Compound; Space group; Functional; Largest atomic moment [μB]; Magnetisation [T]; Lead of parallel spins over the best other order [meV per magnetic atom]
Ti2CrKO6; C2/m; r²SCAN+U; 2.37; 0.00; -1.3